## Y2BiSb (space group #166)
r2SCAN+rVV10 results
worst-axis ρ0λ: 71.9 ×10⁻¹⁶ Ω m²

## TlLaSn2Cl8 (space group #2)
r2SCAN+rVV10 results
volume: 31 Å³ per atom

## Pr2BiO2(101) surface (space group #139), terminated by half a layer of Bi, with O beneath
DFT (r2SCAN) results
γ_surf: 0.8 J/m^2

## HfCu3S4 (space group #215)
DFT (r2SCAN) results
lowest zone-centre optic mode frequency (negative when imaginary): 73.52 cm-1

## Bi4As2Se3 (space group #164), uniaxial strain ε = -1.5% along [1-100]
HSE06+D3 results
theoretical band gap Eg: 0.7 eV

## BiTiNbO6 (space group #1)
DFT (r2SCAN) results
remark: signs depend on the cell's orientation
electronic part of the linear electro-optic coefficient r13: -0.37 pm/V
electronic part of the linear electro-optic coefficient r42: -0.24 pm/V
electronic part of the linear electro-optic coefficient r22: 0.20 pm/V
electronic part of the linear electro-optic coefficient r23: -0.25 pm/V
electronic part of the linear electro-optic coefficient r32: 0.08 pm/V
electronic part of the linear electro-optic coefficient r63: 0.20 pm/V

## NbO(AsO4) (space group P4/n), (001) surface
r2SCAN+rVV10 results
surface ionization potential (IP): 9.3 eV

## Ag2CdZnF8 (space group #2)
r2SCAN shifted to the HSE06 gap results
energy at which direct absorption first reaches 1 per micrometre: 2.85 eV
theoretical optical absorption onset relative to Eg: 0.09 eV
energy at which direct absorption first reaches 10 per micrometre: 2.99 eV
direct optical absorption coefficient α at λ = 589 nm: 0.00 per μm
theoretical maximum power conversion efficiency of a 0.5 μm thick solar cell from direct absorption: 6.2 %